DFT results

According to PET-MAD-S 1.6+D3(BJ) (machine-learned potential), rhombohedral F in No. 166 has a unit-cell volume (hexagonal axes, 6 atoms) of 87.97 Å³ and a volume per atom of 14.66 Å³.
At the r²SCAN level, PbGeSn4S4TeSe in Cm shows a unit-cell volume (48 atoms) of 1366 Å³.
According to MS2, rhombohedral GaF3 in No. 167 has a unit-cell volume (hexagonal axes, Z = 6) of 281.3 Å³ and a volume per atom of 11.72 Å³.
According to rSCAN, tetragonal LiGaS2 in No. 115 has a unit-cell volume (4 atoms) of 78.51 Å³.